DFT results

r²SCAN+rVV10 gives Nb(110) on MgO(001) (rock salt structure) (remark: this method failed a lab check: a work of adhesion's change between two substrates) a work of separation (WoS) of 0.830 J/m2, an adhesion energy W$_{ad}$ (capped at twice the metal's surface energy) of 0.829 J/m2 and a Young–Dupré contact angle of 132 deg.
r²SCAN+SOC gives Cu$_{2}$ZrSe$_{2}$S in No. 12 (remark: The undoped crystal's own electrons and holes change the coefficient by 10 μV/K or more up to 10¹⁸ per cm³ at 600 K and up to 10¹⁹ at 900 K, and the second set's often at heavier doping and lower temperature too. Those values hang on the gap, and on giving electrons and holes the same relaxation time. r2SCAN usually makes a gap too narrow) an undoped electrical conductivity over relaxation time along the best-conducting direction at 300 K of 2.3e-05 ×10¹⁸ per Ω m s, an undoped electrical conductivity over relaxation time along the best-conducting direction at 600 K of 0.030 ×10¹⁸ per Ω m s, an undoped electrical conductivity over relaxation time along the best-conducting direction at 900 K of 0.43 ×10¹⁸ per Ω m s, a second-highest principal conductivity over scattering time at 300 K without doping of 6e-06 ×10¹⁸ per Ω m s, a second-highest principal conductivity over scattering time at 600 K without doping of 0.0078 ×10¹⁸ per Ω m s and a second-highest principal conductivity over scattering time at 900 K without doping of 0.11 ×10¹⁸ per Ω m s.
r2SCAN predicts that TiNb intermetallic in No. 129 has a Ti 3d partial density of states at the Fermi level per eV per Ti atom of 1.25 and a Nb 4d partial density of states at the Fermi level per eV per Nb atom of 1.01.
r2SCAN gives YZrCu$_{2}$ intermetallic in No. 123 a V$_{zz}$(Y) of -5.63 ×10²¹ V/m², an asymmetry parameter of the electric field gradient at Y of 0.00, a V$_{zz}$(Zr) of 7.08 ×10²¹ V/m², an asymmetry parameter of the electric field gradient at Zr of 0.00, a magnitude of e²qQ/h at the Zr site of 30.1 MHz and a frequency of the uppermost Zr NQR line of 9.04 MHz.
r2SCAN predicts that TiTa$_{4}$W$_{3}$ intermetallic in No. 47 has a spectral width of the indefinite-permittivity range of 0.00 eV and an average imaginary part of the interband relative permittivity (800–2500 nm) of 49.
r2SCAN gives the complex formed by a Sn atom occupying a Zn lattice site and a Sn atom occupying a Zn lattice site (SnZn–SnZn) in ZnO (zinc oxide) a metastable trap level E$_{t}$ − E$_{v}$ (3+/2+) of 0.60 eV.
r²SCAN+rVV10 gives Cs$_{2}$UO$_{2}$Br$_{4}$ in No. 14 (T = 300 K) a cutoff frequency for 50% of the phonon heat transport of 19 cm^-1.
r2SCAN predicts that Y$_{7}$Rh$_{2}$Se$_{2}$ (yttrium rhodium selenide) in No. 44 has a bare plasma frequency ω$_{pl}$ of 1.44 eV, a √⟨v_F²⟩ of 1.92 ×10⁵ m/s, a λ × ρ$_{0}$ of 50.7 ×10⁻¹⁶ Ω m², an ω$_{p}$,min of 0.85 eV, a ħω_p (max) of 2.04 eV and an electrical resistivity times electron mean free path (ρ·λ) for transport along the best axis of 28.2 ×10⁻¹⁶ Ω m².